formula & space group & theory & unit cell volume [Å³] & number of formula units Z \\
\hline
calcium gold arsenide (CaAuAs) & I41md, No. 109 & DFT-PBEsol & 270.2 & 4 \\